Computed values

When PbBiVO₅ in P-1 is calculated with PET-OMAD-S (machine-learned potential), the cell volume (16 atoms) is 249.5 Å³.
When AgAl3 in Cmmm is calculated with DFT-PBEsol, the volume of the unit cell is 130.2 Å³, the number of formula units Z is 2 and the volume per atom is 16.27 Å³.
We ran DFT-PBEsol on SiO2 in P6222 and found that its unit cell volume (9 atoms) is 124.5 Å³.
When La₂AgC in R-3m is calculated with DFT-PBEsol, the cell volume (hexagonal axes) is 283.2 Å³ and the number of formula units Z is 3.
When Sc₃Se₄ in Cmmm is calculated with DFT-r2SCAN, the unit cell volume (Z = 2) is 318.6 Å³ and the volume per atom is 22.76 Å³.
We ran DFT-r2SCAN on NaBiHf2O6 in R3 and found that its unit cell volume (hexagonal axes, Z = 3) is 402.1 Å³.
When Zn₅S₂SeTe₂ in I-4m2 is calculated with DFT-HSE06, the cell volume (20 atoms) is 480.1 Å³.
When Ca₄GeS₅ in I4 is calculated with DFT-r2SCAN, the unit-cell volume is 458.0 Å³, the number of atoms in the cell is 20 and the volume per atom is 22.90 Å³.
When PtAg₃ in Pm-3m is calculated with PET-OMAD-S (machine-learned potential), the volume of the conventional unit cell (4 atoms) is 64.26 Å³.
We ran OFR2 on MoIr₃ in P6₃/mmc and found that its volume of the unit cell (8 atoms) is 114.4 Å³ and its volume per atom is 14.29 Å³.
When YLuTaAsO₈ in I-4m2 is calculated with DFT-r2SCAN, the unit cell volume (24 atoms) is 326.6 Å³ and the volume per atom is 13.61 Å³.
When KAgTl₂O₂ in Cm is calculated with DFT-PBEsol, the unit cell volume is 259.6 Å³ and the number of atoms in the cell is 12.
We ran DFT-r2SCAN on CaCu5-type LaCo₅ and found that its unit cell volume is 88.56 Å³ and its number of formula units Z is 1.
When Co₂Ni₂B in Ibam is calculated with DFT-r2SCAN, the unit cell volume is 192.2 Å³ and the number of atoms in the cell is 20.
We ran PET-OMat-S (machine-learned potential) on Nb₃W₂Al in P4/mmm and found that its volume of the conventional unit cell (6 atoms) is 102.9 Å³ and its volume per atom is 17.16 Å³.
We ran MACE-MPA-0 (machine-learned potential) on Y2ZnIn in Fm-3m and found that its cell volume V is 400.4 Å³ and its number of atoms in the cell is 16.